DFT results

RbV2WO8 (C2/m); r2SCAN+U; E_f: -2.3 eV atom⁻¹
In3AlP2As2 (R3m); PET-MAD-S 1.6 (machine-learned potential); E_f: -0.4 eV atom⁻¹
Cu₂InBSe₄ (I4̄); DFT-r2SCAN; E_f: -0.3 eV atom⁻¹
CsUO₃ (Pm3̄m); r2SCAN+U; E_f: -3.1 eV atom⁻¹